With r2SCAN with HSE06 band edges, we obtain for Si(001) with a Mo<sub>3</sub>Si overlayer, with interfacial W (remark: this method failed its lab check) a φ<sub>Bn</sub> of 0.55 eV and a φ<sub>Bp</sub> of 0.57 eV.
Calculations on YVO<sub>4</sub>(110) with a Co(0001) overlayer with r2SCAN+rVV10 with HSE06 band edges yield a φ<sub>Bn</sub> of 0.49 eV.
Calculations on amorphous B0.6Si0.4N1.13 on 3C-SiC with r2SCAN with hybrid band edges (remark: a learned potential made the glass; this method failed its lab check) yield a CBO (B<sub>0.6</sub>Si<sub>0.4</sub>N<sub>1.13</sub> minus 3C-SiC) of 2.772 eV and a VBO (barrier for holes from 3C-SiC into B<sub>0.6</sub>Si<sub>0.4</sub>N<sub>1.13</sub>) of -0.095 eV.
Calculations on a Pd(100) contact on Ba<sub>2</sub>ZrS<sub>4</sub>(001) with r2SCAN+rVV10 with HSE06 band edges (remark: this method failed a lab check: a barrier's change between two metals on one substrate) yield a φ<sub>Bn</sub> of -0.27 eV and a φ<sub>Bp</sub> of 1.63 eV.
With r2SCAN+rVV10 with HSE06 band edges, we obtain for a VH<sub>2</sub>(111) contact on BaTe(100) (remark: this method failed a lab check: a barrier's change between two metals on one substrate) a φ<sub>Bn</sub> of 0.883 eV and a φ<sub>Bp</sub> of 1.16 eV.
Calculations on P42/mnm Ti2N(210) on C2/c SrAl4O7(100) with r2SCAN+rVV10 with HSE06 band edges (remark: this method failed a lab check: a barrier's change between two metals on one substrate) yield a φ<sub>Bn</sub> of 0.354 eV and a φ<sub>Bp</sub> of 5.24 eV.
With r2SCAN+rVV10 with HSE06 band edges, we obtain for a LaSn<sub>3</sub>(100) contact on RuGe(100) (remark: this method failed a lab check: a barrier's change between two metals on one substrate) a φ<sub>Bn</sub> of 0.35 eV and a φ<sub>Bp</sub> of 0.20 eV.
Calculations on a TaB(001) contact on cubic ZrO<sub>2</sub>(111) with r2SCAN+rVV10 with HSE06 band edges (remark: this method failed a lab check: a barrier's change between two metals on one substrate) yield a φ<sub>Bn</sub> of 0.90 eV and a φ<sub>Bp</sub> of 4.10 eV.